{"compound": "sodium mercury manganese bromide Na2HgMnBr6", "space_group": "R3", "method": "r2SCAN+U+rVV10", "mean Bader charge (Na) [e]": 0.87, "mean Bader charge (Hg) [e]": 0.79, "mean Bader charge (Mn) [e]": 1.36, "mean Bader charge (Br) [e]": -0.65}